Calculated properties

Compound; Symmetry; Method; Result
Pa2O3N; P-4m2; DFT-PBE; unit cell volume (Z = 1) 80.52 Å³
LiPbAs; P4/nmm; DFT-PBEsol; "cell volume V 128.6 Å³; number of atoms in the cell 6"